Calculated properties

Q: What does DD-RSH-CAM give for the point defect Cl_O in C2H10As2N2O4 in #15?
A: The transition level ε(0/+1) measured from the VBM is 3.13 eV, the transition level ε(0/+1) measured down from the CBM is 3.49 eV, the transition level ε(-1/0) measured from the VBM is 3.53 eV and the transition level ε(-1/0) measured down from the CBM is 3.09 eV.

Q: What does HSE06 give for Al on Zn's site in Zn2TaN3 in Cmc21?
A: The transition level ε(0/+1) measured from the VBM is 3.16 eV, the transition level ε(0/+1) measured down from the CBM is 0.33 eV, the transition level ε(-1/0) measured from the VBM is 3.32 eV and the transition level ε(-1/0) measured down from the CBM is 0.17 eV.

Q: What does r2SCAN with HSE06 band edges give for the point defect Se_i in mercury beryllium selenide HgBeSe2 in #33?
A: The transition level ε(+1/+2) measured from the VBM is 0.38 eV, the transition level ε(+1/+2) measured down from the CBM is 1.54 eV, the transition level ε(0/+1) measured from the VBM is 0.55 eV and the transition level ε(0/+1) measured down from the CBM is 1.37 eV.

Task: estimate the r2SCAN with HSE06 band edges result for the point defect Fe_Ba in Ba3(BO3)As in #194 (site 2b, x/a = 0, y/b = 0, z/c = 0.25).
Answer: transition level ε(-1/0) measured from the VBM 1.69 eV, transition level ε(-1/0) measured down from the CBM 0.60 eV and transition level ε(-2/-1) measured from the VBM 2.14 eV

Q: What does HSE06 give for the point defect F_O in tetragonal tin monoxide (remark: further charges may be stable)?
A: The transition level ε(0/+1) measured from the VBM is 0.30 eV and the transition level ε(0/+1) measured down from the CBM is 0.01 eV.

Q: What does DD-RSH-CAM give for I on Te's site in LaGaTe2 in P21/m (site 2e at 0.7 0.25 0.42)?
A: The transition level ε(0/+1) measured from the VBM is 1.37 eV and the transition level ε(0/+1) measured down from the CBM is 0.00 eV.

Q: What does HSE06 give for Nb vacancy in NbS4 in C2/c (remark: further charges may be stable; From another starting structure this defect rearranged the whole cell, so a lower form exists, its energies are upper limits, and its levels may be wrong)?
A: The transition level ε(-1/0) measured from the VBM is 0.91 eV, the transition level ε(-1/0) measured down from the CBM is 0.70 eV, the transition level ε(-2/-1) measured from the VBM is 1.45 eV and the transition level ε(-2/-1) measured down from the CBM is 0.15 eV.

Task: estimate the r2SCAN with HSE06 band edges result for the point defect B_Si in spurrite (Ca5Si2O8(CO3)) (4e site (0.44, 0.22, 0.37)).
Answer: transition level ε(0/+1) measured from the VBM 0.39 eV, transition level ε(0/+1) measured down from the CBM 6.01 eV, transition level ε(-1/0) measured from the VBM 1.41 eV and transition level ε(-1/0) measured down from the CBM 4.99 eV

Q: What does DD-RSH-CAM give for the point defect Sn_In in tetragonal silver indium selenide (remark: further charges may be stable)?
A: The transition level ε(0/+1) measured from the VBM is 1.29 eV and the transition level ε(0/+1) measured down from the CBM is 0.01 eV.

Q: What does r2SCAN with HSE06 band edges give for the point defect Li_Ca in calcium copper nitride CaCuN in #131?
A: The transition level ε(-1/0) measured from the VBM is 0.08 eV and the transition level ε(-1/0) measured down from the CBM is 1.31 eV.

Q: What does DD-RSH-CAM give for the point defect P_Si in sillimanite (Al2SiO5)?
A: The transition level ε(-1/+1) measured from the VBM is 7.52 eV and the transition level ε(-1/+1) measured down from the CBM is 2.02 eV.

Task: estimate the DD-RSH-CAM result for the point defect H_i in ordered Mg0.75Hg0.25O in #65 (remark: further charges may be stable).
Answer: transition level ε(0/+1) measured from the VBM 3.30 eV and transition level ε(0/+1) measured down from the CBM 0.00 eV

Q: What does r2SCAN with HSE06 band edges give for the point defect H_i in barium zirconium fluoride BaZr2F10 in #15?
A: The transition level ε(-1/+1) measured from the VBM is 6.00 eV and the transition level ε(-1/+1) measured down from the CBM is 2.29 eV.

Q: What does HSE06 give for the point defect O_N in barium titanium nitride Ba4TiN4 in #2 (Wyckoff position 2i (0.46, 0.18, 0.13))?
A: The transition level ε(0/+1) measured from the VBM is 1.25 eV and the transition level ε(0/+1) measured down from the CBM is 0.42 eV.

Task: estimate the HSE06 result for the point defect C_i in non-crystalline zirconium-oxygen (33.3 at.% Zr and 66.7 at.% O) (⟨…⟩ over sites) (remark: this method failed its lab check; a learned potential made the glass).
Answer: transition level ε(+2/+4) measured from the VBM 2.94 eV, transition level ε(+2/+4) measured down from the CBM 2.26 eV, transition level ε(0/+2) measured from the VBM 3.67 eV, transition level ε(0/+2) measured down from the CBM 1.54 eV, transition level ε(-2/0) measured from the VBM 3.68 eV and transition level ε(-2/0) measured down from the CBM 1.52 eV

Task: estimate the HSE06 result for the point defect F_Te in silver copper aluminum telluride AgCuAl2Te4 in #121.
Answer: transition level ε(-1/+1) measured from the VBM 0.77 eV and transition level ε(-1/+1) measured down from the CBM 0.72 eV

Q: What does HSE06 give for the point defect Al_Ti in indium titanate in #62?
A: The transition level ε(+1/+2) measured from the VBM is 0.85 eV, the transition level ε(+1/+2) measured down from the CBM is 2.84 eV, the transition level ε(0/+1) measured from the VBM is 1.10 eV, the transition level ε(0/+1) measured down from the CBM is 2.59 eV, the transition level ε(-1/0) measured from the VBM is 1.15 eV and the transition level ε(-1/0) measured down from the CBM is 2.54 eV.

Q: What does HSE06 give for Ba on Sn's site in Ba2Sn3O8 in C2/m (site 4h at 0 0.26 0.5)?
A: The transition level ε(-2/0) measured from the VBM is 1.65 eV and the transition level ε(-2/0) measured down from the CBM is 2.22 eV.

Task: estimate the r2SCAN+rVV10 with HSE06 band edges result for the point defect Fe_Zn in ZnInAsTe in #160 (remark: further charges may be stable).
Answer: transition level ε(0/+1) measured from the VBM 0.28 eV and transition level ε(0/+1) measured down from the CBM 0.74 eV

Q: What does HSE06 give for the point defect Sr_Ag in silver zinc aluminum fluoride AgZnAlF6 in #163 (remark: further charges may be stable)?
A: The transition level ε(0/+1) measured from the VBM is 4.44 eV and the transition level ε(0/+1) measured down from the CBM is 0.21 eV.

Task: estimate the r2SCAN+rVV10 with HSE06 band edges result for the point defect N_Se in AgInTeSe in #9.
Answer: transition level ε(-1/0) measured from the VBM 0.04 eV and transition level ε(-1/0) measured down from the CBM 0.88 eV

Q: What does r2SCAN+rVV10 with HSE06 band edges give for the point defect Te_Sb in potassium gold antimonide K3Au3Sb2 in #166?
A: The transition level ε(0/+1) measured from the VBM is 1.38 eV and the transition level ε(0/+1) measured down from the CBM is 0.01 eV.

Task: estimate the r2SCAN result for Zn on Si's site next to interstitial C in diamond cubic Si in Fd-3m (remark: Zn_Si–C_i can rearrange into a lower defect).
Answer: transition level ε(-2/-1) measured from the VBM 0.93 eV

Q: What does r2SCAN give for the point defect O_i in hexagonal lanthanum oxide (remark: the host may rearrange around O_i(+2))?
A: The transition level ε(0/+2) measured from the VBM is 0.03 eV.

Task: estimate the DD-RSH-CAM result for the point defect Sn_In in Ag2In2TeSe3 in #5.
Answer: transition level ε(0/+1) measured from the VBM 1.25 eV and transition level ε(0/+1) measured down from the CBM 0.01 eV

Task: estimate the r2SCAN with HSE06 band edges result for the point defect H_i in ordered Ba0.25Sr0.75F2 in #221.
Answer: transition level ε(-1/+1) measured from the VBM 5.46 eV and transition level ε(-1/+1) measured down from the CBM 3.16 eV

Task: estimate the r2SCAN with HSE06 band edges result for interstitial O in CaWO4 in I41/a (remark: further charges may be stable).
Answer: transition level ε(0/+1) measured from the VBM 1.12 eV, transition level ε(0/+1) measured down from the CBM 4.57 eV, transition level ε(-2/-1) measured from the VBM 3.21 eV and transition level ε(-2/-1) measured down from the CBM 2.48 eV

Task: estimate the HSE06 result for the point defect v_Ta in wolframite indium tantalate in #13.
Answer: transition level ε(+2/+3) measured from the VBM 0.71 eV, transition level ε(+2/+3) measured down from the CBM 4.59 eV, transition level ε(-1/0) measured from the VBM 2.22 eV, transition level ε(-1/0) measured down from the CBM 3.08 eV, transition level ε(-2/-1) measured from the VBM 2.73 eV and transition level ε(-2/-1) measured down from the CBM 2.57 eV

Q: What does r2SCAN with HSE06 band edges give for interstitial O in BaIn2O4 in P21/c (remark: further charges may be stable)?
A: The transition level ε(-2/0) measured from the VBM is 1.82 eV and the transition level ε(-2/0) measured down from the CBM is 0.88 eV.

Q: What does HSE06 give for a Mg_Si-v_C pair in 4H-silicon carbide in #186 (remark: at or just beyond a band edge in HSE06)?
A: The transition level ε(+1/+2) measured from the VBM is -0.08 eV and the transition level ε(+1/+2) measured down from the CBM is 3.22 eV.

Q: What does r2SCAN with HSE06 band edges give for the point defect Mg_Bi in BiMg2O2(PO4) in #62?
A: The transition level ε(-1/0) measured from the VBM is 1.52 eV and the transition level ε(-1/0) measured down from the CBM is 3.57 eV.

Task: estimate the r2SCAN with HSE06 band edges result for the point defect O_i in lead uranate in #57 (remark: further charges may be stable).
Answer: transition level ε(-2/0) measured from the VBM 1.56 eV and transition level ε(-2/0) measured down from the CBM 1.57 eV